* Ti$_{2}$MnCoSb$_{2}$ (R3m): SevenNet-0 (machine-learned potential) unit cell volume (hexagonal axes) 305.0 Å³, number of atoms in the cell 18
* InGa6P7 (Imm2): GFN1-xTB (tight binding) unit cell volume 638.6 Å³, number of atoms in the cell 28